Calculated properties

ZrNiSi (P6̄2m, hexagonal) by PBEsol => unit cell volume 131.5 Å³, number of atoms in the cell 9
In₂Ge₃N₄ (P2₁/m, monoclinic) by r²SCAN => unit-cell volume 1100 Å³, number of formula units Z 8, volume per atom 15.28 Å³